| Compound | Symmetry | Case | Functional | Remark | Result |
|---|---|---|---|---|---|
| (110) Pt4NiAg surface | P4/mmm, tetragonal | slab thickness = 5.8 Å | PBEsol+SOC | doubtful | calculated bandgap energy 0.00 eV |
| MgAlIn2 | I-4m2, tetragonal | ε_biax = -1.5% in the (001) plane | DFT-HSE06 | - | cell volume per atom 21.9 Å³/atom |
| ScInO2Cl2 | Pmm2, orthorhombic | - | DFT-HSE06 | - | calculated bandgap energy 4.79 eV |
| AgBi2GaO5 | Pc | - | r2SCAN+rVV10 | - | mass density 8.37 g/cc; energy above the lowest-energy combination of other phases 69 meV per atom; cohesive energy (E_coh) 4.17 eV atom⁻¹ |
| HfFeSb | P63mc, hexagonal | - | DFT-r2SCAN | - | net magnetic moment μ 0.42 μB/atom |
| CaFe4Al8 | I4/mmm | - | PBEsol+DMFT at 600 K with a fixed double counting, paramagnetic | - | charge gap of the paramagnetic DMFT solution 0.0 eV; DMFT quasiparticle mass enhancement m*/mb 2.77; Sommerfeld coefficient γ per formula unit from DMFT 131.7 mJ/(mol K²); largest equal-time local moment along one axis in DMFT 1.97 μ_B; largest dynamically screened local magnetic moment along a single axis in the paramagnetic phase (DMFT) 1.09 μ_B |
| LaCu4 | I4/mmm, tetragonal | - | DFT-r2SCAN | - | unscreened free-carrier plasma energy ħω_p 5.39 eV; lowest bare plasma energy over all polarisations 5.10 eV; lowest volume plasmon energy Ep 11.59 eV; −ε1/ε2 at 633 nm 0.45; absorptance averaged over the solar spectrum in the opaque limit 33 %; VLT (10 nm film) 31 % |
| C20H18O2 | P21/c, monoclinic | - | r2SCAN+rVV10 | - | Vzz at the O nucleus 17.5 ×10²¹ V/m²; O quadrupolar asymmetry parameter ηQ 0.72; size of the O NMR quadrupolar coupling CQ 10.9 MHz; O NQR frequency ν_NQR (highest line) 3.01 MHz |
| ZrTaIr6 | P4/mmm, tetragonal | - | DFT-r2SCAN | - | plasma frequency ωp 5.14 eV; root mean square (RMS) electron velocity on the Fermi surface 5.81 ×10⁵ m/s; ρ·λ 11.7 ×10⁻¹⁶ Ω m²; minimum plasma frequency 5.01 eV; largest intraband plasma frequency 5.20 eV; ρ0λ along the best axis 11.6 ×10⁻¹⁶ Ω m² |
| CS2 | P42/mnm, tetragonal | under 2 GPa | DFT-HSE06 | - | calculated lowest direct band-gap energy E_dir 3.335 eV |
| pyrite-type SnO2 | Pa-3, cubic | V_O, in the growth regime where the defect forms most readily | r2SCAN with HSE06 band edges | further charges may be stable | formation energy ΔEf with the Fermi level at the center of the bandgap -1.34 eV |
| CdGa4Sb4Se | R3m, rhombohedral | evaluated at temperature T = 300 K | r2SCAN+rVV10 | - | phonon thermal conductivity (κph) 11 W/(m K); kL (no isotope scattering) 11 W/(m K); lattice thermal conductivity at a crystallite size of 100 nm 5.0 W/(m K); phononic thermal diffusivity 7.8 mm²/s; isochoric volumetric heat capacity 1.39 MJ/(m³ K); anharmonic linewidth/frequency (heat-capacity-weighted, %) 0.92 |
| Ag(100) [Fm-3m]/ZnAl2Se4(001) [I-4] | - | - | r2SCAN+rVV10 | - | minimum interfacial distance 2.56 Å; interface dipole Δ -1.09 eV |
| CsHgBiF6 | P3, trigonal | - | DFT-PBEsol | - | lowest Γ-point phonon frequency excluding acoustic modes (imaginary reported as negative) 17.45 cm⁻¹; average ε∞ 3.494; static refractive index n(0) averaged over directions 1.869; double refraction (ne − no) 0.102 |
| Y3Pt2Ga | P4/mmm, tetragonal | - | DFT-r2SCAN | - | lowest Γ-point phonon frequency excluding acoustic modes (imaginary reported as negative) 46.36 cm⁻¹ |
| (100) In3S4 surface | Fd-3m, cubic | top layer a half layer of In, then 2 S | DFT-r2SCAN | - | average surface energy 0.22 J m-2; average tensile surface stress (τ11 + τ22)/2 1.3 N/m |
| Ba3CaTc2O9 | P-3m1 | - | DFT-r2SCAN | - | enthalpy of formation -2.59 eV atom⁻¹ |
| Zr9VO20 | P1, triclinic | - | r2SCAN+U | - | elastic constant C11 228 GPa; elastic constant C12 117 GPa; elastic constant C13 96.0 GPa; elastic constant C22 297 GPa; elastic constant C23 119 GPa; elastic constant C33 283 GPa |
| (11-20) Nb2BAs surface | P63/mmc, hexagonal | slab thickness = 8.4 Å | v2-sregTM | - | work function φ 4.19 eV |
| Nd(NH2SO3)3·2H2O | P-1, triclinic | - | r2SCAN+D4 | - | sliding energy barrier 27.79 meV Å⁻²; interlayer slip barrier (harder-to-shear interface if there are two) 27.79 meV Å⁻² |
| TiCo2Si | Fm-3m, cubic | - | MS1 | - | electronic density of states near the Fermi level (within about 0.2 eV) 0.216 states/eV per atom; average vF 4.399 10⁵ m/s; spin polarization P close to the Fermi level 100 %; highest spin magnetic moment among all atomic sites 1.134 μ_B |
| 4H-Ge | - | ε_biax = +3.6% in the (11-20) plane | optPBE-vdW | - | lowest Γ-point phonon frequency excluding acoustic modes (imaginary reported as negative) 46.16 cm⁻¹ |
| RbCs2TeH | P4/mmm, tetragonal | - | MACE-MPA-0 (machine-learned potential) | without LO-TO splitting | highest phonon wavenumber at q = 0 (without LO–TO splitting) 628 cm⁻¹ |
| PtCu6Zn | P4/mmm, tetragonal | - | DFT-r2SCAN | - | Re εr at 633 nm wavelength -13; ε2 at 633 nm 12 |